First-principles data

When Sn3HfLa (P63/mmc) is calculated with r²SCAN, the unscreened Drude plasma frequency ħω_p is 2.69 eV, the energy of the lowest plasmon mode is 13.60 eV, the solar energy absorption of an opaque layer is 44 %, the T_lum (film thickness 10 nm) is 18 %, the hyperbolic spectral bandwidth Δ(ħω) is 0.00 eV and the avg. Im ε_inter for λ from 800 to 2500 nm is 33. When a F-on-O substitution in MgSr2TeO6 (C2/m) (site 8j at 0.02 0.26 0.28) is calculated with r2SCAN with HSE06 band edges (remark: further charges may be stable), the (+1/−1) charge transition level above the VBM is 3.61 eV and the (+1/−1) charge transition level below the CBM is 0.97 eV. When Sr2SnO4 (Cmce) is calculated with r²SCAN (remark: without LO-TO splitting), the highest optical phonon frequency at Γ is 767 cm^-1. When (NH4)2Ni(H2P2O7)2·2H2O (P-1) is calculated with r2SCAN+U+rVV10, the formation energy from the elements is -1.49 eV per atom. When Sr2TlAtO6 (R3) is calculated with r²SCAN, the formation energy relative to the convex hull is 0.0 meV atom⁻¹, the crystal density is 7.33 g/cm3 and the DFT+SOC formation energy is -1.586 eV per atom. When BaSCl (Immm) is calculated with r2SCAN+rVV10, the formation energy from the elements is -2.32 eV per atom. We ran r²SCAN on CuRhTi6 (I4/mmm) and found that its formation energy from the elements is -0.26 eV per atom. When Hf5Ge3(10-10) with a Li(110) overlayer is calculated with r2SCAN+rVV10, the work of separation is 1.90 J m-2, the closest atomic contact across the interface is 2.56 Å and the contact potential difference Φ(Li) − Φ(Hf5Ge3) is -1.09 eV. When the (10-11) surface of Zr3Al4C6 (R-3m) (ending in C over Zr and Al) is calculated with r²SCAN, the γ_surf is 2.59 J m-2. We ran r²SCAN on CuMg9O10 (C2/m) and found that its formation energy from the elements is -2.72 eV per atom. We ran r²SCAN on Rh3CrSe4 (P-43m) and found that its Cr 3d PDOS per atom integrated over occupied states is 5.2, its Cr 3d-band center vs. EF (occupied states) is -2.28 eV, its Rh 4d PDOS per atom integrated over occupied states is 8.2, its Rh 4d-band center vs. EF (occupied states) is -2.76 eV, its Se 4p PDOS per atom integrated over occupied states is 4.2 and its Se 4p-band center vs. EF (occupied states) is -4.67 eV. When AgPdS2O8 (C2/m) (at 300 K) is calculated with r²SCAN, the median speed of the phonons responsible for heat conduction along the hardest heat-flow direction is 1.3 km/s and the median lifetime of heat-carrying phonons along the direction of lowest thermal conductivity is 5.0 ps. We ran r²SCAN on Y6GeTe2S3 (C2/m) and found that its volume-normalised absorption cross-section of a small spherical particle in water over 400–700 nm is 22 μm²/μm³ and its volume-normalised absorption cross-section of a small spherical particle in water over 700–1350 nm is 13 μm²/μm³. We ran DD-r2SCANH on NaCaYF6 (P3) and found that its calculated direct band gap is 12.83 eV. We ran GGA-PBEsol on a Bi-on-S substitution in ordered Mg0.25Zn0.75S (P-43m) (1 in 16) and found that its substitution energy is 3.88 eV. We ran r2SCAN with HSE06 band edges on O vacancy in Nb2MoO8 (P1) (site 1a at 1.0 0.55 0.0, in the growth that favours it most) (remark: further charges may be stable) and found that its energy of formation for net charge +2 with the electron chemical potential at the VBM is -3.85 eV.